First-principles data

Within r2SCAN, orthorhombic Rb2SnO2 in P212121 is found to have a unit cell volume of 488.8 Å³ and a number of atoms in the cell of 20.
Within PBE, C54 niobium disilicide is found to have a unit cell volume (Z = 8) of 355.6 Å³.
cubic Pd3Pb in Pm-3m was studied in PBEsol, where its unit cell volume equals 65.80 Å³, its number of atoms in the cell equals 4 and its volume per atom equals 16.45 Å³.
tetragonal NaRuO2F2 in P-421m was studied in r2SCAN, where its unit cell volume (Z = 2) equals 146.6 Å³.
Within HISS, tetragonal TaNiAl2 in P4/mmm is found to have a unit cell volume of 55.93 Å³ and a number of formula units Z of 1.
Within HSE06+D3(BJ), monoclinic ordered GeS1.25Se0.75 in Pm is found to have a unit cell volume of 237.6 Å³ and a number of atoms in the cell of 12.
tetragonal HfTaC2 in P4/mmm was studied in PBE, where its unit cell volume equals 47.38 Å³, its number of atoms in the cell equals 4 and its volume per atom equals 11.85 Å³.
Ca3Ta4O12F2 in R-3m was studied in r2SCAN, where its unit cell volume (hexagonal axes) equals 849.2 Å³ and its number of atoms in the cell equals 63.
Within PBEsol, monoclinic Cd6TeS4Se in Cm is found to have a unit cell volume of 639.3 Å³ and a number of formula units Z of 2.
rhombohedral CaYPTe in R3m was studied in PBEsol, where its unit cell volume (hexagonal axes) equals 315.8 Å³ and its number of formula units Z equals 3.
orthorhombic Ta2VN3 in Ima2 was studied in PBEsol, where its unit cell volume (Z = 4) equals 251.9 Å³.
cubic K2PtBr6 in Fm-3m was studied in PET-OMat-S (machine-learned potential), where its unit cell volume equals 1179 Å³, its number of formula units Z equals 4 and its volume per atom equals 32.75 Å³.